formula & symmetry & method & result \\
\hline
BaFe8CoSi4 & I4/mcm & r²SCAN & unit-cell volume 789.6 Å³; number of formula units Z 4 \\
Cu$_3$Ag & P4/nmm, No. 129 & r²SCAN & volume of the conventional unit cell (Z = 2) 103.4 Å³ \\